Simulation summary

Formula  Space group  Functional  Volume of the unit cell (Z = 4) [Å³]  Volume per atom [Å³]
CsAuIBr2  I4/mmm  r2SCAN+rVV10  719.8  35.99